r²SCAN predicts that SrPd4Si2 (space group P42/mnm) has a unit cell volume (14 atoms) of 237.6 Å³ and a volume per atom of 16.97 Å³.

PBEsol gives orthorhombic Ta4VC5 (space group Immm) a unit cell volume of 211.9 Å³ and a number of atoms in the cell of 20.

PBEsol predicts that monoclinic Hg4SSeTe2 (space group Cm) has a unit cell volume of 493.4 Å³ and a number of formula units Z of 2.

PET-OMat-S (machine-learned potential) gives tetragonal MgMoAu2 (space group P4/mmm) a unit cell volume of 68.26 Å³ and a number of formula units Z of 1.

HSE06 gives hexagonal Y2O3 (space group P-3m1) a unit cell volume of 67.30 Å³ and a number of formula units Z of 1.

HSE06 predicts that tetragonal MoCo4Ga3 (space group P4/mmm) has a unit cell volume of 93.13 Å³ and a number of formula units Z of 1.

r²SCAN predicts that monoclinic Ba2Ca2Au4As3P (space group Cm) has a unit cell volume of 585.2 Å³, a number of formula units Z of 2 and a volume per atom of 24.38 Å³.

PBEsol gives ScGa3O6 (space group Cm) a unit cell volume of 223.4 Å³, a number of formula units Z of 2 and a volume per atom of 11.17 Å³.